Simulation summary

We ran SevenNet-0 (machine-learned potential) on tetragonal K₂TiWO₆ (potassium titanium tungsten oxide) (P4/mmm) and found that its volume of the unit cell (Z = 1) is 126.5 Å³.
We ran MACE-MPA-0 (machine-learned potential) on trigonal dihafnium nitride (Hf₂N) (P3̄m1) and found that its volume of the conventional unit cell (3 atoms) is 46.77 Å³ and its volume per atom is 15.59 Å³.